crystal; space group; case; functional; lowest zone-center optical phonon frequency (negative if imaginary) [cm⁻¹]
orthorhombic Y2ZrScP2; Immm; -0.8% (001) biaxial strain; HSE06 hybrid DFT; 122.9